[r²SCAN+rVV10] monoclinic Cr2 Sb1 Se6 Tl3 [C2/m, No. 12]: Bader partial charge averaged over Tl sites = 0.52 e, Bader partial charge averaged over Cr sites = 1.26 e, Bader partial charge averaged over Sb sites = 1.07 e, Bader partial charge averaged over Se sites = -0.86 e
[DFT-r2SCAN] wurtzite gallium nitride [P63mc, No. 186], Zn–vacancy complex (Zn_Ga–V_Ga) (remark: Zn_Ga–v_Ga(0) can rearrange into a lower defect; the host may rearrange around Zn_Ga–v_Ga(0); Zn_Ga–v_Ga can rearrange into a lower defect): binding energy of the complex (Zn_Ga¹⁻ + V_Ga¹⁺ ⇌ (Zn_Ga–V_Ga)⁰, energy released on pairing) = 0.42 eV
[DFT-r2SCAN] tetragonal Ag2 Be1 Si1 Te4 [I-4, No. 82]: calculated energy gap = 1.27 eV
[DFT-r2SCAN] monoclinic Ag2 Ni1 O4 Rh1 [P2/m, No. 10], (001) face, top layer 2 O, then NiRh and, on the other side, top layer 2 Ag, then 2 O: avg. surface energy γ_s = 1.21 J m-2, mean direction-averaged surface stress (tensile positive) = 2.7 N/m
[r²SCAN+DMFT at 600 K with a fixed double counting] orthorhombic Nb1 Te5 [Cmcm, No. 63]: magnetic-ion share of the DMFT DOS at the gap edge where that share is smaller (0 if gapless or if a wide band sets the gap) = 0.00 %
[r²SCAN, against HSE06's band edges] tetragonal Ag1 Be1 Cu1 Si1 Te4 [I-4, No. 82], H interstitial (H_i): position of the defect's donor level below E_CBM = 0.79 eV, acceptor ionisation energy (E_A − E_V) = 0.53 eV, deepest defect transition level, from the nearer of the VBM and CBM = 0.53 eV, ΔE_form(H_i, q = +1) at the VBM = 1.29 eV
[DFT-r2SCAN] Mg2LuNbO6 [R3] (remark: doubtful): conduction-band effective mass = 2.29 m_0
[DFT-r2SCAN] TaW2Mo [Immm], (001) surface, ending in TaMo over 2 W: electron work function = 4.66 eV
[r²SCAN+U] Ca3Co2O6 [C2/c]: elastic stiffness constant C11 = 248 GPa, elastic stiffness constant C12 = 76.6 GPa, elastic stiffness constant C13 = 122 GPa, elastic stiffness constant C22 = 234 GPa, elastic stiffness constant C23 = 101 GPa, elastic stiffness constant C33 = 214 GPa
[DFT-r2SCAN] Mg5SeS4 [I4/mmm]: static k value = 15.8
[DFT-r2SCAN] hexagonal Eu1 Zn5 [P6/mmm, No. 191], neutral Zn vacancy (V_Zn), under zinc-rich conditions, on the 2c site at fractional coordinates 1/3, 2/3, 0: ΔE_f without atomic relaxation = 0.98 eV, change in net magnetisation = 0.1 μB
[DFT-r2SCAN] monoclinic Ga2 Ge5 La4 [P2/m, No. 10]: R(450 nm) = 48 %, R(550 nm) = 48 %, R(633 nm) = 52 %, R(650 nm) = 53 %
[DFT-r2SCAN] rhombohedral Ag3 F12 Sr1 [R-3c, No. 167]: site-resolved magnetic moment (Ag) = 0.06 μB
[r²SCAN shifted to the HSE06 gap] cubic Cl6 Cu1 Rb2 Rh1 [Fm-3m, No. 225]: α at 589 nm (direct transitions only) = 0.00 per μm, ideal PCE at 0.5 μm absorber thickness (direct transitions only) = 9.2 %
[revPBE+D3] monoclinic Cl1 O8 Pb2 Se2 V1 [P21, No. 4] (remark: D3 may have made this false): calculated energy gap = 1.38 eV [measured: Cl1 O8 Pb2 Se2 V1 (monoclinic): band gap 2.41 eV]
[MGGAC] monoclinic Ca1 K2 S4 Sn2 [C2/m, No. 12], (100)-plane biaxial strain: +1.2%: calculated energy gap = 1.61 eV